Calculated properties

NpS (Fm-3m); HSE06; computed band gap: 0.00 eV
TaSb2 (tantalum diantimonide) (C2/m, #12), (001) surface plane, terminated by Sb over Ta; r2SCAN; work function: 4.95 eV
CrNi5 (P-62m); r2SCAN; magnetisation: 0.99 T; spin polarisation at Fermi level: -55 %
Ni2SiAs (Pbca, #61); r2SCAN; states at the Fermi level: 0.36 per eV per atom
Ge2Te5 (C2/m, #12); HSE06; volume: 32.9 Å³ per atom
Mn7W(PO4)12 (P1); r2SCAN+U; computed band gap: 0.00 eV
KSb3O4Cl2 (Amm2, #38); r2SCAN; quadrupole coupling size (O): 5.21 MHz; highest NQR line (O): 1.55 MHz
scheelite calcium tungstate; HSE06+BSE; binding energy of the lowest direct exciton: 1.420 eV; energy of the lowest bright exciton: 4.598 eV; refractive index at 589 nm with excitons: 2.049 [lab value: refractive index = 1.92 (scheelite, at 589 nm, mean index)]
Ni2PdO4 (Cmmm, #65); r2SCAN+U; bulk over shear modulus: 1.96; longitudinal sound speed: 6.14 km/s; transverse sound speed: 3.38 km/s; mean sound speed: 3.77 km/s; Debye temperature: 510 K; minimum lattice thermal conductivity: 1.5 W/(m K)
(111) MoTc2Si surface (P4/mmm, #123); PBEsol; surface energy: 2.74 J/m²
Ce2AgAuSi2 (P3m1), -4.5% uniaxial strain along [1-100]; PBEsol; computed band gap: 0.00 eV
BaSiN2(010) (Cmce) covered by Si(110) (Fd-3m); r2SCAN+rVV10 with HSE06 band edges; valence offset (film less substrate): -0.0628 eV; conduction offset (film less substrate): -3.08 eV
a-Ge22Sb39Se39; r2SCAN+rVV10 (remark: a learned potential made the glass; its conductivities tend to be high); Cahill-Pohl minimum thermal conductivity at 300 K: 0.30 W/(m K); Cahill-Pohl minimum thermal conductivity at high temperature: 0.31 W/(m K); longitudinal speed of sound: 2.52 km/s; transverse speed of sound: 1.39 km/s
SrGa12O19 (strontium hexagallate) (P63mc, #186); r2SCAN; volume: 10.4 Å³ per atom
Hf2Ni2InSb (I-42d, #122); r2SCAN; hole Frohlich coupling: 0.234; hole polaron binding: 7.0 meV; hole polaron mass: 0.91 m_e; mean longitudinal polar phonon: 30 meV
TiMnPtIn (F-43m, #216); PET-OMat-S (machine-learned potential); shear modulus (Hill average): 46.86 GPa; Young's modulus (Hill average): 125.8 GPa; elastic constant C11: 162.5 GPa; elastic constant C12: 117.5 GPa; elastic constant C44: 76.17 GPa; Poisson's ratio (Hill average): 0.342